Simulation summary

[DFT (r2SCAN)] Mg3Pd2In4 [C2/m]: L* (CIELAB colour) = 88, CIE a* = -1, b* value = 1, C* value in CIELAB color space = 1
[DFT (r2SCAN)] HfWSi [Pnma]: L* (CIELAB colour) = 76, CIE a* = 0.00, b* value = 0.00, C* value in CIELAB color space = 0.00
[DFT (r2SCAN)] SrRh3Ge2 [P6/mmm]: L* (CIELAB colour) = 83, CIE a* = -2, b* value = 13, C* value in CIELAB color space = 13
[DFT (r2SCAN)] YCu4Al [Cmmm]: L* (CIELAB colour) = 83, CIE a* = 2, b* value = 22, C* value in CIELAB color space = 22
[DFT (r2SCAN)] TaPt5 [Cmmm]: L* (CIELAB colour) = 81, CIE a* = 5, b* value = -2, C* value in CIELAB color space = 5
[DFT (r2SCAN)] Sr2Pt4Sn3Sb [P-4m2]: L* (CIELAB colour) = 82, CIE a* = -1, b* value = 12, C* value in CIELAB color space = 12
[DFT (r2SCAN)] Sc2Rh5SnGe2 [P4/mbm]: L* (CIELAB colour) = 76, CIE a* = 2, b* value = 4, C* value in CIELAB color space = 5
[DFT (r2SCAN)] La6RhIrIn2 [R-3]: L* (CIELAB colour) = 79, CIE a* = 0.00, b* value = 6, C* value in CIELAB color space = 6
[DFT (r2SCAN)] Ag8Au2Ga [C2/m]: L* (CIELAB colour) = 94, CIE a* = -3, b* value = 14, C* value in CIELAB color space = 15
[DFT (r2SCAN)] LiFePt6 [Fm-3m]: L* (CIELAB colour) = 87, CIE a* = -1, b* value = 2, C* value in CIELAB color space = 2
[DFT (r2SCAN)] MgPd9In2 [P4/mmm]: L* (CIELAB colour) = 84, CIE a* = -2, b* value = 3, C* value in CIELAB color space = 4
[DFT (r2SCAN)] ScPtCu2 [Pmmn]: L* (CIELAB colour) = 75, CIE a* = 0.00, b* value = -4, C* value in CIELAB color space = 4
[DFT (r2SCAN)] Mg2ZrIr3 [Cmmm]: L* (CIELAB colour) = 78, CIE a* = 1, b* value = 7, C* value in CIELAB color space = 7
[DFT (r2SCAN)] Y2ZrGaN [P4/mmm]: L* (CIELAB colour) = 79, CIE a* = -2, b* value = 0.00, C* value in CIELAB color space = 2
[DFT (r2SCAN)] Y3Ni2Sn4 [C2/m]: L* (CIELAB colour) = 74, CIE a* = -2, b* value = -1, C* value in CIELAB color space = 2
[DFT (r2SCAN)] SrIrAl2 [R3m]: L* (CIELAB colour) = 80, CIE a* = 2, b* value = 11, C* value in CIELAB color space = 11
[DFT (r2SCAN)] Zr8C3O2 [C2/m]: L* (CIELAB colour) = 72, CIE a* = 1, b* value = 4, C* value in CIELAB color space = 4
[DFT (r2SCAN)] Pd8AuGa2 [C2/m]: L* (CIELAB colour) = 82, CIE a* = 1, b* value = 5, C* value in CIELAB color space = 5
[DFT (r2SCAN)] Sc6PdCu5 [Cmmm]: L* (CIELAB colour) = 69, CIE a* = 8, b* value = 17, C* value in CIELAB color space = 19
[DFT (r2SCAN)] ZrCuIn [Cmcm]: L* (CIELAB colour) = 76, CIE a* = 1, b* value = 2, C* value in CIELAB color space = 2
[DFT (r2SCAN)] Ni4Ga3Si [R3]: L* (CIELAB colour) = 78, CIE a* = 0.00, b* value = 4, C* value in CIELAB color space = 4
[DFT (r2SCAN)] YPtSn2 [Cmcm]: L* (CIELAB colour) = 77, CIE a* = 1, b* value = 2, C* value in CIELAB color space = 2
[DFT (r2SCAN)] Ca2MgPd3Ga4 [P-4m2]: L* (CIELAB colour) = 90, CIE a* = -2, b* value = 13, C* value in CIELAB color space = 14
[DFT (r2SCAN)] Y2Cu4Ga3Si [P-4m2]: L* (CIELAB colour) = 77, CIE a* = 4, b* value = 3, C* value in CIELAB color space = 5